Computed values

With r2SCAN, we obtain for Na5Al(PO4)2F2 in P-3 an electron density-of-states effective mass of 0.52 m_e, a conduction band effective density of states Nc at 300 K of 9.5e+18 cm^-3, a spacing of the two lowest CBs of 1.74 eV, a mh* of 12 m_e, a DOS effective mass m*_DOS (holes) of 9.2 m_e and a hole effective density of states (Nv) at 300 K of 7e+20 cm^-3.
With r²SCAN+rVV10, we obtain for CsRb5Br6 in C2/m an electron density-of-states effective mass of 0.38 m_e, a conduction band effective density of states Nc at 300 K of 5.9e+18 cm^-3, a spacing of the two lowest CBs of 1.64 eV, a mh* of 3.6 m_e, a DOS effective mass m*_DOS (holes) of 7.0 m_e and a hole effective density of states (Nv) at 300 K of 4.6e+20 cm^-3.
Calculations on C15H17NO2S in P-1 with r²SCAN+rVV10 yield an electron density-of-states effective mass of 10 m_e, a conduction band effective density of states Nc at 300 K of 8.4e+20 cm^-3, a spacing of the two lowest CBs of 0.00 eV, a mh* of 26 m_e, a DOS effective mass m*_DOS (holes) of 14 m_e and a hole effective density of states (Nv) at 300 K of 1.3e+21 cm^-3.
With r2SCAN, we obtain for InHfSbO6 in P-31c an electron density-of-states effective mass of 0.33 m_e, a conduction band effective density of states Nc at 300 K of 4.8e+18 cm^-3, a spacing of the two lowest CBs of 1.35 eV, a mh* of 4.6 m_e, a DOS effective mass m*_DOS (holes) of 17 m_e and a hole effective density of states (Nv) at 300 K of 1.7e+21 cm^-3.